Calculated properties

Ge2N2O [Imm2] was studied in LDA, where its conventional cell volume equals 132.6 Å³ and its number of atoms in the cell equals 10. Within r²SCAN, Mg12RhZn6 [R-3] is found to have a unit-cell volume (hexagonal axes) of 1062 Å³ and a number of formula units Z of 3. Within PET-OMat-S (machine-learned potential), Al5HfNi [P4/mmm] is found to have a unit-cell volume (Z = 1) of 113.6 Å³ and a volume per atom of 16.23 Å³. Pd3Te2 [Ibam] was studied in r²SCAN, where its cell volume (20 atoms) equals 400.2 Å³. Within r²SCAN, AlGeY [P21/m] is found to have a unit cell volume (6 atoms) of 121.6 Å³. HfTi2 [P-6m2] was studied in SCAN, where its unit cell volume (3 atoms) equals 55.11 Å³. CaCu4Mg2 [I4/mmm] was studied in GGA-PBEsol, where its cell volume V (Z = 2) equals 230.9 Å³. Within r2SCAN+U, Cu2HfMgO4 [P2/m] is found to have a unit-cell volume (Z = 1) of 100.1 Å³. Within PET-OMat-S (machine-learned potential), Mg2PbPt [P63/mmc] is found to have a unit cell volume of 168.1 Å³, a number of atoms in the cell of 8 and a volume per atom of 21.01 Å³. ferberite (FeWO4) [P2/c] was studied in r²SCAN, where its volume of the conventional unit cell (12 atoms) equals 131.8 Å³. Within PET-OMat-S (machine-learned potential), AlMg6Sn [P4/mmm] is found to have a conventional cell volume (Z = 1) of 174.3 Å³. Ga2Sc [P6/mmm] was studied in r²SCAN, where its unit cell volume (3 atoms) equals 52.47 Å³ and its volume per atom equals 17.49 Å³. collapsed tetragonal As2CaFe2 was studied in SevenNet-0 (machine-learned potential), where its unit-cell volume (10 atoms) equals 167.4 Å³. Within r²SCAN, Si7Y3 [Cmmm] is found to have a unit-cell volume (20 atoms) of 382.5 Å³. CuMnO3 [R3c] was studied in r²SCAN, where its cell volume V (hexagonal axes, Z = 6) equals 283.8 Å³ and its volume per atom equals 9.460 Å³. Within GGA-PBEsol, Nb5CN4 [P-6m2] is found to have a conventional cell volume of 107.5 Å³ and a number of formula units Z of 1.